Calculated properties

LiYSiO$_4$ [No. 14], (011) surface, Li termination above O, from the bulk band edges / HSE06 hybrid DFT / E$_{vac}$ − E$_{VBM}$ 6.8 eV
SiGeS$_4$ [No. 7], 2 + 2 superlattice / r2SCAN meta-GGA / m$_e$* 1.01 mₑ
V$_2$NbRu [No. 123] / PET-OMAD-S (machine-learned potential) / maximum phonon frequency at Γ (simulation cell) 297.7 1/cm
BaCeCuTeS$_2$ [No. 63] / r2SCAN+rVV10 / Cu 3d-band center vs. VBM (occupied states) -2.65 eV / 5s orbital population per Te atom (occupied states) 1.7 / Te 5s-band center vs. VBM (occupied states) -11.41 eV / 5p orbital population per Te atom (occupied states) 4.9 / Te 5p-band center vs. VBM (occupied states) -3.03 eV / 3p orbital population per S atom (occupied states) 4.9
Y$_3$NiSi$_3$ [No. 12] / r2SCAN meta-GGA / formation enthalpy -0.9 eV per atom
V$_3$Mo$_2$ [No. 166], +3% uniaxial strain along [11-20], other dimensions held / GGA-PBEsol / electronic DOS in a window of about ±0.2 eV centered on the Fermi energy 0.956 states/eV per atom / E(ε) − E(0) 11.44 meV/atom / applied uniaxial stress (σ > 0 for tension) 8.350 GPa
Co$_3$Mn$_3$V$_2$O$_{16}$ [No. 1] / r2SCAN+U / formation enthalpy -1.6 eV per atom
Ta$_2$ReFeAl$_2$ [No. 63] / r2SCAN meta-GGA / formation enthalpy -0.3 eV per atom